Calculated properties

Calculations on NdBi₂O₄Br (space group P4/mmm, tetragonal) with LDA (remark: other calculations of this phase find no net moment) yield a net magnetic moment per f.u. of 3.00 Bohr magnetons.